DFT results

rhombohedral AlSeBr7 (R3m) | r²SCAN+rVV10 | formation energy: -0.62 eV atom⁻¹
monoclinic PbZrAs2O8 (C2/m) | r²SCAN | computed band-gap energy: 4.00 eV